[HSE03] La6Sb3Se2S (C2/m): cell volume = 749.7 Å³, number of atoms in the cell = 24
[DFT-HSE06] LiZn2GaAl (F222): cell volume (Z = 4) = 357.4 Å³, volume per atom = 17.87 Å³